DFT results

crystal  space group  method  remark  result
monoclinic Mn3Na4Si2O9  Cm  r²SCAN+U  -  cell volume V (36 atoms) 464.4 Å³
tetragonal Pd4Mn  I4/m  PET-OMat-S (machine-learned potential)  not the ground state  cell volume V 152.1 Å³; number of atoms in the cell 10
trigonal Ru9MoTi2  P-3m1  HSE06  -  cell volume V (12 atoms) 165.0 Å³
hexagonal Rh5Pt  P-62m  r2SCAN  -  cell volume V (Z = 1) 84.21 Å³
orthorhombic CoScB2  Amm2  r2SCAN  doubtful: it relaxed to a cell whose proportions differ from the given one's by over 8%  cell volume V 94.00 Å³; number of formula units Z 2; volume per atom 11.75 Å³
VCl2  Pmma  HSE06  -  cell volume V 144.1 Å³; number of formula units Z 2; volume per atom 24.01 Å³
orthorhombic SbTeBr  Pnma  r²SCAN+D4  -  cell volume V 399.2 Å³; number of formula units Z 4; volume per atom 33.27 Å³
rhombohedral HfCu2Br6  R-3  SevenNet-0 (machine-learned potential)  -  cell volume V (hexagonal axes) 822.7 Å³; number of atoms in the cell 27
hexagonal chromium dinitride  P-6m2  PET-OMat-S+D3(BJ) (machine-learned potential)  -  cell volume V 23.31 Å³; number of formula units Z 1
rhombohedral Hf2Sc6NaN9  R3m  r2SCAN  -  cell volume V (hexagonal axes, 54 atoms) 638.8 Å³; volume per atom 11.83 Å³
cubic Al6Na8Si6O25  P23  r2SCAN  -  cell volume V (45 atoms) 700.6 Å³
Sr2La3Nb3O14  C2  r2SCAN  -  cell volume V 643.3 Å³; number of atoms in the cell 44